Calculated properties

With r2SCAN, we obtain for BaAuGe₂ in Cmcm, #63 an interband imaginary permittivity ε″ at 3 eV of 8.9 and an interband imaginary permittivity ε″ at 5 eV of 10.
With r2SCAN, we obtain for La₂Au₃SnGe₄ in P4̄m2, #115 an interband imaginary permittivity ε″ at 3 eV of 15 and an interband imaginary permittivity ε″ at 5 eV of 6.8.
With r2SCAN, we obtain for Sc₃InCN in P3̄m1, #164 an interband imaginary permittivity ε″ at 0.5 eV of 58, an interband imaginary permittivity ε″ at 0.75 eV of 20, an interband imaginary permittivity ε″ at 1 eV of 15, an interband imaginary permittivity ε″ at 1.25 eV of 13, an interband imaginary permittivity ε″ at 1.5 eV of 13 and an interband imaginary permittivity ε″ at 2 eV of 12.
With r2SCAN, we obtain for MgTi₅Ir₆ in Immm, #71 an interband imaginary permittivity ε″ at 0.5 eV of 25, an interband imaginary permittivity ε″ at 0.75 eV of 16, an interband imaginary permittivity ε″ at 1 eV of 19, an interband imaginary permittivity ε″ at 1.25 eV of 21, an interband imaginary permittivity ε″ at 1.5 eV of 23 and an interband imaginary permittivity ε″ at 2 eV of 31.